Simulation summary

BaPbSe2 [C2/c] by HSEsol → volume of the unit cell (16 atoms) 522.9 Å³, volume per atom 32.68 Å³
rocksalt SnTe [Fm-3m] by optB86b-vdW → conventional cell volume (8 atoms) 257.0 Å³
monoclinic WTaC [Cm] by PET-OMat-S (machine-learned potential) → unit cell volume 239.0 Å³, number of formula units Z 6, volume per atom 13.28 Å³
CuCrS2 [P63/mmc] by MACE-MPA-0 (machine-learned potential) → volume of the conventional unit cell 149.1 Å³, number of formula units Z 2
monoclinic Cu21Ir2Ni [P2/m] by PET-OMat-S (machine-learned potential) → volume of the unit cell 289.2 Å³, number of formula units Z 1, volume per atom 12.05 Å³
Hf2VCN2 [P3m1] by r2SCAN meta-GGA → unit cell volume (6 atoms) 65.55 Å³, volume per atom 10.93 Å³
C20H10N4Se2 [P-1] by rVV10 → unit-cell volume 395.4 Å³, number of formula units Z 1, volume per atom 10.98 Å³
orthorhombic Mo2HfO [Cmmm] by HSE06 hybrid DFT → unit cell volume 114.9 Å³, number of atoms in the cell 8, volume per atom 14.36 Å³